DFT results

When TiGe2/CdSe(000-1) is calculated with r2SCAN, the interface energy per unit area is 0.549 J m-2.
When ZrBi on 4H-SiC(000-1) is calculated with r2SCAN, the interface energy per unit area is 1.48 J m-2.